rhombohedral Lu2Zn17 (R-3m, rhombohedral) | r²SCAN | energy of formation -0.24 eV/atom